| formula | symmetry | functional | remark | result |
|---|---|---|---|---|
| pyrite CuS2 | - | r2SCAN+rVV10 | - | volume of the unit cell 190.8 Å³; number of formula units Z 4; volume per atom 15.90 Å³ |
| KCd2BO3F2 | R32, No. 155 | GGA-PBEsol | - | volume of the unit cell (hexagonal axes) 532.0 Å³; number of atoms in the cell 27 |
| Ga4AlP2Sb3 | P1, No. 1 | PET-MAD-S 1.6+D3(BJ) (machine-learned potential) | - | volume of the unit cell 247.5 Å³; number of formula units Z 1 |
| BiSbSe3 | P2_1/m, No. 11 | PBE+D3(BJ) | - | volume of the unit cell (10 atoms) 272.2 Å³; volume per atom 27.22 Å³ |
| InSe | I4/mcm, No. 140 | PET-MAD-S 1.6 (machine-learned potential) | - | volume of the unit cell (16 atoms) 451.3 Å³; volume per atom 28.20 Å³ |
| fcc Ag | - | CHGNet 0.3.0 (machine-learned potential) | - | volume of the unit cell 71.94 Å³; number of atoms in the cell 4 |
| ReSSe | P-3m1, No. 164 | PBE+rVV10L | - | volume of the unit cell (Z = 2) 112.6 Å³ |
| InAl3Sb2As2 | Cm, No. 8 | HSE06 | - | volume of the unit cell 437.2 Å³; number of formula units Z 2 |
| Nb3SBr7 | P3m1 | HSE06+D3 | - | volume of the unit cell (Z = 1) 262.8 Å³; volume per atom 23.89 Å³ |
| Pb3O4 | Pbam | HSE06 | - | volume of the unit cell (Z = 2) 244.3 Å³ |
| Rb2ZnGeTe4 | I-42m, No. 121 | PET-OMAD-S (machine-learned potential) | - | volume of the unit cell 525.0 Å³; number of formula units Z 2 |
| TaW3Ni2 | Fmm2, No. 42 | r²SCAN | - | volume of the unit cell 344.3 Å³; number of formula units Z 4 |
| TlCu2SnCl8 | P-1, No. 2 | r2SCAN+U+rVV10 | - | volume of the unit cell (12 atoms) 305.2 Å³ |
| hawleyite (CdS) | - | r2SCAN+D4 | - | volume of the unit cell 200.8 Å³; number of atoms in the cell 8 |
| Zr2TiRh3 | P4/mmm, No. 123 | r2SCAN+SOC | - | volume of the unit cell (6 atoms) 99.44 Å³ |
| SnGe10Si | Pm, No. 6 | GFN1-xTB (tight binding) | - | volume of the unit cell 296.5 Å³; number of formula units Z 1; volume per atom 24.71 Å³ |
| Fe3Ni2 | P-3m1, No. 164 | EAM (force field) | - | volume of the unit cell (5 atoms) 67.08 Å³ |
| Zr2Cd3Ga | Fmmm, No. 69 | GGA-PBEsol | - | volume of the unit cell 949.2 Å³; number of atoms in the cell 48 |
| In7Te | Fm-3m, No. 225 | GGA-PBEsol | - | volume of the unit cell (Z = 4) 852.9 Å³; volume per atom 26.65 Å³ |
| V6MoFe | Cmmm | r²SCAN | - | volume of the unit cell (16 atoms) 210.1 Å³ |
| pyrite-type OsSe2 | - | r2SCAN+rVV10 | - | volume of the unit cell 211.4 Å³; number of atoms in the cell 12 |
| ZrWO5 | Pnma, No. 62 | r2SCAN+rVV10 | - | volume of the unit cell (28 atoms) 541.2 Å³ |
| CuInAl3GaS8 | R3m, No. 160 | SevenNet-0 (machine-learned potential) | - | volume of the unit cell (hexagonal axes, Z = 3) 793.9 Å³ |
| KFeSeS | Cc, No. 9 | r2SCAN+rVV10 | - | volume of the unit cell (Z = 4) 409.9 Å³; volume per atom 25.62 Å³ |
| MoCu | P4/mmm, No. 123 | RPBE | - | volume of the unit cell (Z = 1) 28.43 Å³; volume per atom 14.21 Å³ |
| ZrSiN2O | Cc, No. 9 | MACE-MPA-0 (machine-learned potential) | - | volume of the unit cell 312.5 Å³; number of formula units Z 4; volume per atom 15.63 Å³ |
| Ta3Ir5 | Cmmm, No. 65 | r²SCAN | - | volume of the unit cell (16 atoms) 246.9 Å³ |
| In4S5 | Pm, No. 6 | HSE06 | - | volume of the unit cell (Z = 1) 298.1 Å³ |
| Cu2CoSiS4 | I-42m | GGA-PBE | not the ground state | volume of the unit cell 285.1 Å³; number of atoms in the cell 16 |
| Mg2CuAu3 | Cmmm, No. 65 | r²SCAN | - | volume of the unit cell (24 atoms) 393.1 Å³ |
| Zn3Si | P6_3/mmc, No. 194 | r2SCAN-L | doubtful: it relaxed to a cell whose proportions differ from the given one's by over 8% | volume of the unit cell (8 atoms) 126.8 Å³ |
| Bi2MoO5Cl2 | C2/m, No. 12 | r2SCAN+rVV10 | - | volume of the unit cell 674.0 Å³; number of formula units Z 4 |